formula  space group  case  method  remark  result  expt.
LaRuAsN  P4/nmm  -  r2SCAN meta-GGA  -  imaginary part of the interband dielectric function at 0.5 eV 0.78; imaginary part of the interband dielectric function at 0.75 eV 0.59; imaginary part of the interband dielectric function at 1 eV 0.44; imaginary part of the interband dielectric function at 1.25 eV 1.4; imaginary part of the interband dielectric function at 1.5 eV 3.2; imaginary part of the interband dielectric function at 2 eV 7.7  -
ScHfSnC  P-3m1  -  r2SCAN meta-GGA  -  imaginary part of the interband dielectric function at 0.5 eV 28; imaginary part of the interband dielectric function at 0.75 eV 23; imaginary part of the interband dielectric function at 1 eV 21; imaginary part of the interband dielectric function at 1.25 eV 20; imaginary part of the interband dielectric function at 1.5 eV 19; imaginary part of the interband dielectric function at 2 eV 17  -
Sb₂Se₂S  R3̄m  -  r2SCAN+rVV10  -  nearest-neighbour bond length d(Sb–Se) 2.78 Å; nearest-neighbour bond length d(Sb–S) 2.90 Å  -
θ-TaN  -  -1.5% biaxial strain in the (10-10) plane  r2SCAN meta-GGA  -  electronic DOS in a window of about ±0.2 eV centered on the Fermi energy 0.023 states/eV per atom; strain energy per atom 12.90 meV atom⁻¹; half-trace of the in-plane stress tensor (compression negative) -13.21 GPa  -
Cu2FeGeSe4  I-42m  -  r2SCAN meta-GGA  -  in-plane (ab) hole effective mass 1.3 m_e; hole effective mass along c 1.1 m_e  -
LiAcW₂O₈  P1̄  -  r2SCAN meta-GGA  -  O 2p electron count per atom (filled states) 4.8; oxygen 2p band centre (filled states only, valence band top at zero) -1.95 eV  -
InAlF6  C2/m  -  r2SCAN meta-GGA  -  r2SCAN-calculated gap in the absence of spin-orbit effects 5.89 eV  -
LiMnF₄  P2₁/c  at 300 K  r2SCAN+U  -  phonon frequency below which 50% of the heat is carried 81 cm^-1; phonon frequency below which 90% of the heat is carried 262 cm^-1  -
Al4TiO8  C2/m  -  HSE06 hybrid DFT  -  calculated energy band gap 4.17 eV  -
α-HgI₂  P4₂/nmc  -  r2SCAN+rVV10  -  D_calc 6.25 g/cm^3; energy above the convex hull of competing phases -67 meV atom⁻¹; cohesive energy E_c 1.54 eV/atom  density 6.4 g/cm³ (300 K), cohesive energy 1.31 eV per atom (heats of formation)
PdV₄Se₈  F4̄3m  -  r2SCAN meta-GGA  -  EFG V_zz (Pd) 0.00 ×10²¹ V/m²; EFG V_zz (V) 0.01 ×10²¹ V/m²  -
LiTlCuF₆  C2/c  -  r2SCAN+U  -  Tl 6s electron count per atom (filled states) 0.6; thallium 6s band centre (filled states only, valence band top at zero) -5.96 eV; Tl 6p electron count per atom (filled states) 0.5; thallium 6p band centre (filled states only, valence band top at zero) -3.90 eV; Cu 3d electron count per atom (filled states) 9.1; copper 3d band centre (filled states only, valence band top at zero) -2.99 eV  -
PrCd11  Pm-3m  -  r2SCAN meta-GGA  -  Pr 5d electron count per atom (filled states) 3.0; band center ε_5d − E_F of occupied Pr states -1.72 eV; Cd 4d electron count per atom (filled states) 10; band center ε_4d − E_F of occupied Cd states -9.30 eV  -
Sc₄PdZnAl₂  R3̄m  -  r2SCAN meta-GGA  -  average atomic basin volume of scandium from Bader analysis 12.1 Å³; average atomic basin volume of palladium from Bader analysis 27.5 Å³; average atomic basin volume of zinc from Bader analysis 23.2 Å³; average atomic basin volume of aluminum from Bader analysis 26.1 Å³  -
CaFe2O4-type SrY₂O₄  -  nitrogen at the oxygen position (N_{O}), site 4c at 0.29 0.25 0.82  HSE06 hybrid DFT  further charges may be stable  (3+/2+) charge transition level above the VBM 1.29 eV; (3+/2+) charge transition level below the CBM 4.05 eV; (2+/0) charge transition level above the VBM 1.31 eV; (2+/0) charge transition level below the CBM 4.03 eV; (0/1-) charge transition level above the VBM 2.12 eV; (0/1-) charge transition level below the CBM 3.22 eV  -
Zn₀.₆₃Al₀.₂₂W₀.₁Mg₀.₀₅O₁.₃₁ glass  -  -  r2SCAN+rVV10  a learned potential made the glass  harmonic heat capacity at 100 K 0.217 J/g·K; harmonic heat capacity at 150 K 0.314 J/g·K; harmonic heat capacity at 200 K 0.391 J/g·K; harmonic heat capacity at 250 K 0.449 J/g·K; harmonic heat capacity at 300 K 0.492 J/g·K; harmonic heat capacity at 400 K 0.549 J/g·K  -